Simulation summary

silver zinc vanadium oxide (AgZnVO₄) (space group #82), (100) face, 5.1 Å thick film
functional: HISS
calculated band gap: 4.7 eV

intermetallic Mn₃CoAl₁₀ (space group #194)
functional: r2SCAN meta-GGA
calculated band gap: 0.0 eV

intermetallic MgTiAuZn (space group #216), at the lattice parameters of MgZrAuZn
functional: DFT (PBEsol)
calculated band gap: 0.0 eV

HfPbSe₃Te (space group #156)
functional: HISS
calculated band gap: 0.0 eV

C₇H₈O (space group #4)
functional: HSE06 hybrid DFT
calculated band gap: 4.9 eV

NaLiCa2F6 (space group R3)
functional: r2SCAN meta-GGA
calculated band gap: 7.8 eV

rubidium cobalt plutonium oxide (Rb₂CoPu₃O₁₂) (space group #166)
functional: HSE06 hybrid DFT
calculated band gap: 2.3 eV

MgPd2Ga (space group P4/mmm)
functional: BLYP
calculated band gap: 0.0 eV

CaNi3ZnAl (space group P2/m), -1.5% uniaxial strain along [100], other dimensions held
functional: HISS
calculated band gap: 0.0 eV

barium yttrium silver sulfide (Ba₂YAg₅S₆) (space group #12)
functional: HSE06 hybrid DFT
calculated band gap: 2.2 eV

intermetallic Ti₆PtIn (space group #200), P = 1.5 GPa
functional: TM
calculated band gap: 0.0 eV

trizinc dinitride (space group #69), -2.4% axial strain in the [001] direction
functional: DFT (PBEsol)
remark: doubtful: it relaxed to a cell whose proportions differ from the given one's by over 8%
calculated band gap: 0.0 eV
experimental value: Zn3N2 (anti-bixbyite, Ia-3): optical gap = 1.49 eV (direct; sputtered polycrystalline film with about 5 at.% oxygen, Tauc plot)

intermetallic WCo₂Ni₆ (space group #12)
functional: r2SCAN meta-GGA
calculated band gap: 0.0 eV

Zn₂Pb₅S₅Se₂ (space group #8)
functional: SCAN
calculated band gap: 1.0 eV

tungsten zirconium titanium nitride (WZrTi₂N₄) (space group #25)
functional: HSE06 hybrid DFT
calculated band gap: 0.0 eV

zirconium cobalt silicide (ZrCoSi) (space group #62), (010) face, 3.8 Å thick film
functional: SG4
calculated band gap: 0.0 eV